DFT-r2SCAN run on Ba3RhC3N3 (P6_3/m) finished: isochoric heat capacity (50 K) = 70 J/(mol K), isochoric heat capacity (100 K) = 119 J/(mol K), isochoric heat capacity (200 K) = 168 J/(mol K), isochoric heat capacity (298 K) = 193 J/(mol K), isochoric heat capacity (600 K) = 222 J/(mol K), isochoric heat capacity (1000 K) = 236 J/(mol K)
r2SCAN+rVV10 run on As2P (C2/m) finished: isochoric heat capacity (50 K) = 21.0 J/(mol K), isochoric heat capacity (100 K) = 40.5 J/(mol K), isochoric heat capacity (200 K) = 60.6 J/(mol K), isochoric heat capacity (298 K) = 67.8 J/(mol K), isochoric heat capacity (600 K) = 72.9 J/(mol K), isochoric heat capacity (1000 K) = 74.1 J/(mol K)
DFT-r2SCAN run on 3R-CaGe2 (R-3m) finished: isochoric heat capacity (50 K) = 20.1 J/(mol K), isochoric heat capacity (100 K) = 47.7 J/(mol K), isochoric heat capacity (200 K) = 66.0 J/(mol K), isochoric heat capacity (298 K) = 70.5 J/(mol K), isochoric heat capacity (600 K) = 73.8 J/(mol K), isochoric heat capacity (1000 K) = 74.4 J/(mol K)
DFT-r2SCAN run on CuNaO (I4/mmm) finished: isochoric heat capacity (50 K) = 14.7 J/(mol K), isochoric heat capacity (100 K) = 34.8 J/(mol K), isochoric heat capacity (200 K) = 54.6 J/(mol K), isochoric heat capacity (298 K) = 63.0 J/(mol K), isochoric heat capacity (600 K) = 71.4 J/(mol K), isochoric heat capacity (1000 K) = 73.5 J/(mol K)